DFT results

formula; space group; method; result
Sc2Si4Ti3; P21/c, no. 14; r²SCAN+rVV10; "cell volume V 293.9 Å³; number of atoms in the cell 18; volume per atom 16.33 Å³"
AuGaSTe; Cc, no. 9; r²SCAN; "cell volume V 420.3 Å³; number of atoms in the cell 16"
Br2RhTh2; R-3m, no. 166; r²SCAN+rVV10; "cell volume V (hexagonal axes) 451.9 Å³; number of formula units Z 3; volume per atom 30.13 Å³"
LaBSe3; Pna21; PBE; "cell volume V 490.6 Å³; number of atoms in the cell 20"
In3O8ScZn2; R-3m, no. 166; PBEsol+U; "cell volume V (hexagonal axes) 510.7 Å³; number of atoms in the cell 42"
SSnTe; P3m1, no. 156; rev-vdW-DF2; cell volume V (Z = 2) 161.8 Å³
Al5As5B2P2; R3m, no. 160; GFN1-xTB (tight binding); "cell volume V (hexagonal axes) 802.5 Å³; number of formula units Z 3; volume per atom 19.11 Å³"
Al2AsGaN2; P3m1, no. 156; PET-OMat-S (machine-learned potential); "cell volume V 87.09 Å³; number of formula units Z 1"
ordered Hf0.5Zr0.5Ir; Amm2, no. 38; r²SCAN; "cell volume V 143.8 Å³; number of atoms in the cell 8; volume per atom 17.97 Å³"
Be4CsP3; P4/mmm, no. 123; PBEsol; "cell volume V 132.4 Å³; number of formula units Z 1"
HgCdS2; I-42d; r²SCAN+rVV10; cell volume V (16 atoms) 404.2 Å³
As2BaMg2P2Sr3; Cm, no. 8; PBEsol; cell volume V (20 atoms) 560.0 Å³